First-principles data

According to r2SCAN, In4PdPtSr2 (Amm2) has a cell volume of 394.2 Å³ and a number of atoms in the cell of 16.
According to r2SCAN, Au4Ba3 (Immm) has a cell volume of 445.3 Å³ and a number of formula units Z of 2.
At the PBEsol level, GaHf4P (I422) shows a cell volume of 217.3 Å³ and a number of formula units Z of 2.
At the BLYP level, GeLi2O3 (Cmc21) shows a cell volume (Z = 4) of 269.8 Å³.
According to SevenNet-l3i5 (machine-learned potential), HfO6Pb2Ti (P4/mmm) has a cell volume (10 atoms) of 134.2 Å³ and a volume per atom of 13.42 Å³.
At the r2SCAN level, P3Pd2Pt2Sr2 (I-4m2) shows a cell volume of 340.6 Å³, a number of atoms in the cell of 18 and a volume per atom of 18.92 Å³.
According to PBE, AgPt2Zn (P4/mmm) has a cell volume of 62.66 Å³ and a number of formula units Z of 1.
According to PET-OMAD-S (machine-learned potential), Cu2GeS3 (Cm) has a cell volume of 215.1 Å³, a number of formula units Z of 2 and a volume per atom of 17.93 Å³.